Calculated properties

Crystal  Space group  Method  Result
ZrCuGaAl  Pmmm, orthorhombic  r2SCAN meta-GGA  electrons per atom (filled shells, Zr 4d) 3.4; band centre from the Fermi level (filled shells, Zr 4d) -2.18 eV; electrons per atom (filled shells, Cu 3d) 9.7; band centre from the Fermi level (filled shells, Cu 3d) -3.04 eV; electrons per atom (filled shells, Ga 4s) 1.1; band centre from the Fermi level (filled shells, Ga 4s) -6.71 eV
Ba₂SnTe₂F₂  P4̄m2, tetragonal  r2SCAN+rVV10  electrons per atom (filled shells, Te 5s) 1.8; band centre from the valence band top (filled shells, Te 5s) -10.63 eV; electrons per atom (filled shells, Te 5p) 4.8; band centre from the valence band top (filled shells, Te 5p) -1.99 eV; electrons per atom (filled shells, F 2p) 5.7; band centre from the valence band top (filled shells, F 2p) -5.62 eV
Mn3Ni12In  P4/mmm  r2SCAN meta-GGA  electrons per atom (filled shells, In 5p) 2.6; band centre from the Fermi level (filled shells, In 5p) -4.13 eV
CdZnO₂  P3m1, trigonal  r2SCAN meta-GGA  electrons per atom (filled shells, Cd 4d) 9.9; band centre from the valence band top (filled shells, Cd 4d) -6.78 eV; electrons per atom (filled shells, Zn 3d) 9.9; band centre from the valence band top (filled shells, Zn 3d) -5.06 eV; electrons per atom (filled shells, O 2p) 5.3; band centre from the valence band top (filled shells, O 2p) -2.58 eV